DFT results

## PtHg4 (space group Im-3m)
r²SCAN results
absorption cross section per unit volume of a small sphere in water from 400 to 700 nm: 21 μm²/μm³
absorption cross section per unit volume of a small sphere in water from 700 to 1350 nm: 3.3 μm²/μm³

## La2Ni4SbP3 (space group P-4m2)
r²SCAN results
absorption cross section per unit volume of a small sphere in water from 400 to 700 nm: 16 μm²/μm³
absorption cross section per unit volume of a small sphere in water from 700 to 1350 nm: 7.4 μm²/μm³

## MnTeF2 (space group R-3m)
r2SCAN+U+rVV10 results
absorption cross section per unit volume of a small sphere in water from 400 to 700 nm: 28 μm²/μm³
absorption cross section per unit volume of a small sphere in water from 700 to 1350 nm: 0.74 μm²/μm³

## Rh5Zn4Ge (space group P4/mmm)
r²SCAN results
absorption cross section per unit volume of a small sphere in water from 400 to 700 nm: 18 μm²/μm³
absorption cross section per unit volume of a small sphere in water from 700 to 1350 nm: 6.9 μm²/μm³

## YNiB4 (space group I4/mmm)
r²SCAN results
absorption cross section per unit volume of a small sphere in water from 400 to 700 nm: 18 μm²/μm³
absorption cross section per unit volume of a small sphere in water from 700 to 1350 nm: 6.2 μm²/μm³

## Li2ZnGa (space group F-43m)
r²SCAN results
absorption cross section per unit volume of a small sphere in water from 400 to 700 nm: 27 μm²/μm³
absorption cross section per unit volume of a small sphere in water from 700 to 1350 nm: 1.8 μm²/μm³

## Sr2Pd6SnP (space group R-3m)
r²SCAN results
absorption cross section per unit volume of a small sphere in water from 400 to 700 nm: 22 μm²/μm³
absorption cross section per unit volume of a small sphere in water from 700 to 1350 nm: 7.9 μm²/μm³

## SrRuIrP2 (space group I-4m2)
r²SCAN results
absorption cross section per unit volume of a small sphere in water from 400 to 700 nm: 16 μm²/μm³
absorption cross section per unit volume of a small sphere in water from 700 to 1350 nm: 5.7 μm²/μm³

## LaCu2Si (space group P63/mmc)
r²SCAN results
absorption cross section per unit volume of a small sphere in water from 400 to 700 nm: 21 μm²/μm³
absorption cross section per unit volume of a small sphere in water from 700 to 1350 nm: 6.5 μm²/μm³

## Zr4AgN2 (space group Cmcm)
r²SCAN results
absorption cross section per unit volume of a small sphere in water from 400 to 700 nm: 17 μm²/μm³
absorption cross section per unit volume of a small sphere in water from 700 to 1350 nm: 5.4 μm²/μm³

## Sr2Ni3RhSb4 (space group P-4m2)
r²SCAN results
absorption cross section per unit volume of a small sphere in water from 400 to 700 nm: 24 μm²/μm³
absorption cross section per unit volume of a small sphere in water from 700 to 1350 nm: 7.9 μm²/μm³

## Hf6In5Sb (space group Cmmm)
r²SCAN results
absorption cross section per unit volume of a small sphere in water from 400 to 700 nm: 14 μm²/μm³
absorption cross section per unit volume of a small sphere in water from 700 to 1350 nm: 5.8 μm²/μm³

## SrRu2Al9 (space group P6/mmm)
r²SCAN results
absorption cross section per unit volume of a small sphere in water from 400 to 700 nm: 10 μm²/μm³
absorption cross section per unit volume of a small sphere in water from 700 to 1350 nm: 7.0 μm²/μm³

## Sr3Ga2Si4 (space group C2/m)
r²SCAN results
absorption cross section per unit volume of a small sphere in water from 400 to 700 nm: 9.3 μm²/μm³
absorption cross section per unit volume of a small sphere in water from 700 to 1350 nm: 3.5 μm²/μm³

## Ba3Au2Zn (space group P4/mmm)
r²SCAN results
absorption cross section per unit volume of a small sphere in water from 400 to 700 nm: 41 μm²/μm³
absorption cross section per unit volume of a small sphere in water from 700 to 1350 nm: 11 μm²/μm³

## RuIrP (space group F-43m)
r²SCAN results
absorption cross section per unit volume of a small sphere in water from 400 to 700 nm: 24 μm²/μm³
absorption cross section per unit volume of a small sphere in water from 700 to 1350 nm: 1.9 μm²/μm³

## BaMgAlGe2 (space group I-4m2)
r²SCAN results
absorption cross section per unit volume of a small sphere in water from 400 to 700 nm: 9.4 μm²/μm³
absorption cross section per unit volume of a small sphere in water from 700 to 1350 nm: 5.5 μm²/μm³

## TiAuZn4 (space group P6/mmm)
r²SCAN results
absorption cross section per unit volume of a small sphere in water from 400 to 700 nm: 14 μm²/μm³
absorption cross section per unit volume of a small sphere in water from 700 to 1350 nm: 5.6 μm²/μm³

## Nb14S5 (space group Pnma)
r²SCAN results
absorption cross section per unit volume of a small sphere in water from 400 to 700 nm: 11 μm²/μm³
absorption cross section per unit volume of a small sphere in water from 700 to 1350 nm: 3.6 μm²/μm³

## La2Ni3Ga6 (space group P-62m)
r²SCAN results
absorption cross section per unit volume of a small sphere in water from 400 to 700 nm: 18 μm²/μm³
absorption cross section per unit volume of a small sphere in water from 700 to 1350 nm: 5.3 μm²/μm³

## Ti5Ir6Cu (space group Immm)
r²SCAN results
absorption cross section per unit volume of a small sphere in water from 400 to 700 nm: 7.7 μm²/μm³
absorption cross section per unit volume of a small sphere in water from 700 to 1350 nm: 3.5 μm²/μm³

## Ba2Au3Al4Sn (space group P-4m2)
r²SCAN results
absorption cross section per unit volume of a small sphere in water from 400 to 700 nm: 19 μm²/μm³
absorption cross section per unit volume of a small sphere in water from 700 to 1350 nm: 5.8 μm²/μm³

## 2H-niobium disulphide
r2SCAN+rVV10 results
absorption cross section per unit volume of a small sphere in water from 400 to 700 nm: 23 μm²/μm³
absorption cross section per unit volume of a small sphere in water from 700 to 1350 nm: 8.0 μm²/μm³

## SrPd3B (space group I4mm)
r²SCAN results
absorption cross section per unit volume of a small sphere in water from 400 to 700 nm: 16 μm²/μm³
absorption cross section per unit volume of a small sphere in water from 700 to 1350 nm: 5.3 μm²/μm³